DFT-r2SCAN predicts that K2B10O14(OH)4·H2O (P-1) has an average volume of potassium atoms by Bader partitioning of 21.2 Å³, an average volume of hydrogen atoms by Bader partitioning of 1.7 Å³, an average volume of boron atoms by Bader partitioning of 1.4 Å³ and an average volume of oxygen atoms by Bader partitioning of 16.5 Å³. WC predicts that WC-type RuB (under biaxial strain of +1% in the (10-10) plane) has a density of states N(E) averaged over approximately EF ± 0.2 eV of 0.279 states/eV per atom and a Fermi velocity averaged over the Fermi surface of 6.522 10⁵ m/s. HSE06+D3 predicts that Mo3Po2S4 (Cmcm) has a calculated VBM–CBM gap of 0.9 eV. r2SCAN+rVV10 gives Li3Hf5Co3Ni2Ge5 (C2) a net magnetization of 0.0 μ_B/atom. r2SCAN with HSE06 band edges gives a gallium-site vacancy (V_Ga) in inverse spinel MgGa2O4 (P4_122) (Wyckoff site 4b, x = 0.5, y = 0.24, z = 0, growth conditions minimizing the defect formation energy) a midgap formation energy of 4.81 eV. r2SCAN+rVV10 gives C9H12O5 (P2_1) a shortest C–H bond length of 1.09 Å and a shortest C–O bond length of 1.21 Å. DFT-r2SCAN gives the (100) surface of FeCoSn2 (P2/m) (ending in half a plane of FeCo over 3 Sn) a half the trace of the surface stress tensor (tensile positive) of 1.3 N/m. DFT-r2SCAN predicts that SrAu2In5 (Immm) has an interband part of Im ε(ω) at a photon energy of 0.5 eV of 56, an interband part of Im ε(ω) at a photon energy of 0.75 eV of 62, an interband part of Im ε(ω) at a photon energy of 1 eV of 51, an interband part of Im ε(ω) at a photon energy of 1.25 eV of 45, an interband part of Im ε(ω) at a photon energy of 1.5 eV of 44 and an interband part of Im ε(ω) at a photon energy of 2 eV of 27. DFT-r2SCAN predicts that Zr3Co8Pt (R3m) has a Pt magnetic moment of 0.15 Bohr magnetons. r2SCAN+rVV10 predicts that amorphous silicon calcium oxide (Si0.61Ca0.39O1.61) (remark: a learned potential made the glass) has a density d of 2.72 g/cc. r2SCAN+rVV10 gives Cs2NaGdSb2 (Ibam) a hole effective mass along [001] of 0.69 mₑ, a mh* along a of 0.92 mₑ and a hole effective mass along [010] of 16 mₑ. DFT-r2SCAN gives W2As3 (C2/m) a width of the photon-energy range with indefinite permittivity of 0.00 eV, a chroma in the L*a*b* color space of 0.0, a L* of 72.1, a colour coordinate a* of 0.00, a b* value of 0.0 and a minimum plasma energy over polarizations of 2.12 eV.